First-principles data

Ni₃O₄ (Fd-3m) was studied in r²SCAN+U, where its reflectivity (450 nm) equals 21 %, its reflectivity (550 nm) equals 29 %, its reflectivity (633 nm) equals 39 % and its reflectivity (650 nm) equals 41 %. Within r²SCAN with HSE06 band edges, the point defect V_O in La₃Mo₄O₁₆F (P-1) (2i position, fractional coordinates 0.45, 0.83, 0.0) (remark: further charges may be stable) is found to have a zero-phonon line for hole capture in charge state +1 of 3.40 eV, a relaxation energy for hole capture in charge state +1 of 0.87 eV, an average phonon energy for hole capture in charge state +1 of 76 meV, a classical hole capture barrier (q = +1) of 1.82 eV, a peak photon energy emitted if hole capture by the +1 charge state is radiative of 2.52 eV and a 300 K emission peak width (FWHM) for capture of a VBM hole by the +1 charge state of 0.64 eV.